Calculated properties

[MACE-MPA-0 (machine-learned potential)] Y3Pd2Mg7 [R-3m]: unit cell volume (hexagonal axes, Z = 3) = 840.5 Å³, volume per atom = 23.35 Å³
[TM] Mn [#225]: unit cell volume = 42.26 Å³, number of atoms in the cell = 4
[DFT (PBEsol)] Mn4Al3 [I4/mmm]: unit cell volume (Z = 2) = 163.9 Å³
[BLYP] CsCaBr3 [#63]: unit cell volume (20 atoms) = 794.3 Å³
[hybrid DFT (HSE06)] paramontroseite VO2 [Pnma]: unit cell volume = 128.8 Å³, number of formula units Z = 4
[revTPSS] Hf4C2AsS [P-6m2]: unit cell volume = 120.7 Å³, number of formula units Z = 1
[DFT (PBEsol)] K10N3Br [#187]: unit cell volume = 500.4 Å³, number of formula units Z = 1
[DFT (PBEsol)] Ga6AlBP4Sb4 [#8]: unit cell volume (Z = 2) = 732.2 Å³, volume per atom = 22.88 Å³
[DFT (r2SCAN)] NaMgBO3 [C2/m]: unit cell volume = 237.6 Å³, number of atoms in the cell = 24
[DFT (PBEsol)] ThGa [#221]: unit cell volume (Z = 1) = 48.65 Å³
[DFT (r2SCAN)] Zr8ON2 [#12]: unit cell volume (22 atoms) = 388.1 Å³
[PBEsol+D3] BaAl4 [#139]: unit cell volume (10 atoms) = 225.6 Å³, volume per atom = 22.56 Å³